PBEsol+DMFT at 600 K with U = 5.4 eV, paramagnetic gives tetragonal Cr2Th3N6 [I4/mmm, #139] (u: 5.4, double counting: following, bands: pbesol, kelvin: 600) a DMFT spectral gap in the paramagnetic state of 0.0 eV, a largest persistent on-site moment along one axis in the paramagnetic DMFT solution of 1.77 μ_B and a largest single-axis instantaneous local moment from dynamical mean-field theory of 2.45 μ_B.
r2SCAN+rVV10 predicts that rhombohedral La8As4Se3S [R-3m, #166] has an electric field gradient V_zz at Se of -1.43 ×10²¹ V/m², a (V_xx − V_yy)/V_zz at the Se site of 0.27, an electric field gradient V_zz at S of -0.52 ×10²¹ V/m², a (V_xx − V_yy)/V_zz at the S site of 0.00, an unsigned quadrupole coupling constant (QCC) of S of 0.874 MHz and a highest nuclear quadrupole resonance frequency of sulfur of 0.437 MHz.
DFT-r2SCAN gives monoclinic Ti3TaZn [C2/m, #12] a calculated band gap of 0.00 eV.
DFT-r2SCAN gives the (20-1) surface of Ti4InN [C2/m] a surface formation energy of 1.77 J/m2.
r2SCAN with HSE06 band edges gives La on Hg's site in Cu2HgGeSe2S2 [C2] (in the growth that favours it most) a formation energy (E_F = E_g/2) of 1.31 eV.
DFT-r2SCAN predicts that hexagonal BaIr2Ga9 [P6/mmm, #191] has a ⟨V_Bader⟩(Ba) of 27.4 Å3, a ⟨V_Bader⟩(Ir) of 21.8 Å3 and a ⟨V_Bader⟩(Ga) of 17.7 Å3.
r2SCAN with independent particles and HSE06's gap, where absorption reaches 1 per μm gives Nd3Ga3Ge2O10S3 [P-62c] (on the r2SCAN structure) (remark: 4f levels left out) a calculated optical (excitonic) gap of 4.64 eV.
r2SCAN with spin–orbit coupling gives electron carriers in tetragonal AgZn2AlS4 [I-42m, #121] a Seebeck coefficient at 900 K and a carrier concentration of 1e+18 cm⁻³ of -446 μV K⁻¹, a Seebeck coefficient at 900 K and a carrier concentration of 1e+19 cm⁻³ of -254 μV K⁻¹ and a Seebeck coefficient at 900 K and a carrier concentration of 1e+20 cm⁻³ of -96 μV K⁻¹.
PET-OMat-S (machine-learned potential) predicts that a Mo atom occupying a Ti lattice site (Mo_Ti) in tetragonal Ti2Pt9In [P4/mmm, #123] (1 out of 4) has a substitutional energy of 2.77 eV.
DFT-r2SCAN predicts that rhombohedral ZrAgZn17 [R3m, #160] has a N_4d(E_F) of Zr in states/(eV·Zr atom) of 0.99, a N_4d(E_F) of Ag in states/(eV·Ag atom) of 0.027 and a N_3d(E_F) of Zn in states/(eV·Zn atom) of 0.006.
rigid-ion Morse (force field) gives trigonal BaAl2Ge2O8 [P-3, #147] a C44 of 26.62 GPa, an isotropic Poisson ratio (VRH) of 0.292, a polycrystalline longitudinal sound velocity of 5.453 km s⁻¹, an isotropic aggregate V_S of 2.953 km s⁻¹ and a Debye temperature from elastic constants of 394.4 K.
r2SCAN+U gives tetragonal Sr8Cr3RuO16 [I422, #97] a μ_Ru of -1.41 μ_B.
DFT-r2SCAN gives hexagonal AgGa6Al2 [P-6m2, #187] a heat of formation of 0.11 eV atom⁻¹.
r2SCAN+rVV10 gives a zinc-blende BN(100)/K2PtS2(001) stack a separation work of 0.80 J/m2, a shortest nearest-neighbour distance across the interface of 2.17 Å and a potential step due to the interface dipole of 4.15 eV.
DFT-r2SCAN gives tetragonal RhIn4 [P4/mmm, #123] an electronic density of states at the Fermi level N(E_F) of 0.54 per eV per atom.
PET-OMAD-S (machine-learned potential) gives monoclinic InAl3N3As [Pm, #6] (at 16 GPa) a frequency of the lowest Γ-point optical mode (negative values denote imaginary frequencies) of 69.94 1/cm.